Computed values

calcium dioxide [No. 15] by SCAN => conventional cell volume (Z = 4) 151.5 Å³
SrMn2Sb2 [No. 164] by r2SCAN+rVV10 => conventional cell volume 138.9 Å³, number of formula units Z 1
niobium monophosphide [No. 225] by r2SCAN+rVV10 => cell volume 130.7 Å³, number of atoms in the cell 8
Fe5Co2Pt2Ni [No. 123] by PET-OMat-S (machine-learned potential) => conventional cell volume (Z = 1) 124.8 Å³
tellurium(IV) oxide [No. 43] by hybrid DFT (HSE06) => cell volume 388.9 Å³, number of formula units Z 8
SnGeGa4Se8 [No. 160] by DFT-PBEsol => unit cell volume (hexagonal axes) 1002 Å³, number of atoms in the cell 42
YNpH4 [No. 123] by DFT-PBEsol => conventional cell volume (6 atoms) 68.86 Å³
ScSnN2 [P4/mmm] by PET-OMAD-S (machine-learned potential) => cell volume V 49.67 Å³, number of atoms in the cell 4
HfSi4C5 [No. 160] by PET-MAD-S 1.6 (machine-learned potential) => unit-cell volume (hexagonal axes) 343.3 Å³, number of atoms in the cell 30
NaCaAsO4 [No. 63] by DFT (r2SCAN) => unit-cell volume 382.8 Å³, number of atoms in the cell 28, volume per atom 13.67 Å³
W3O6(P2O7) [No. 38] by r2SCAN+rVV10 => unit cell volume 990.7 Å³, number of atoms in the cell 72
B1 sodium bromide by DFT (r2SCAN) => unit-cell volume 208.7 Å³, number of formula units Z 4
In4Al2SbAs5 [No. 156] by PET-OMat-S+D3(BJ) (machine-learned potential) => cell volume (Z = 1) 330.3 Å³, volume per atom 27.52 Å³
PbHfS3 [No. 62] by SevenNet-l3i5 (machine-learned potential) => conventional cell volume (20 atoms) 495.6 Å³
V2Fe3Pt3 [No. 47] by DFT-PBEsol (remark: doubtful) => cell volume V 103.8 Å³, number of atoms in the cell 8
AgSnBi [No. 216] by DFT (LDA) => volume of the unit cell (12 atoms) 311.1 Å³
Lu2Ta5V3Fe20 [No. 119] by DFT (r2SCAN) => volume of the unit cell (60 atoms) 820.8 Å³
Mo3SnS8 [No. 187] by DFT (LDA) => volume of the unit cell 214.8 Å³, number of formula units Z 1
hexagonal yttrium oxide sulfide by rev-vdW-DF2 => conventional cell volume (Z = 1) 81.70 Å³, volume per atom 16.34 Å³
BaSc2ZrO6 [P4/mmm] by PET-OMat-S (machine-learned potential) => unit cell volume (10 atoms) 132.7 Å³
Cs4H4S2TeSe [Cm] by DFT (LDA) => unit-cell volume (Z = 2) 735.3 Å³
Hg4CdSe5 [No. 119] by DFT (LDA) => unit cell volume 554.2 Å³, number of formula units Z 2
FeGe53 [No. 216] by DFT (r2SCAN) => cell volume V 4933 Å³, number of formula units Z 4
SrZnS2 [C2/c] by DFT (r2SCAN) => conventional cell volume 1518 Å³, number of atoms in the cell 64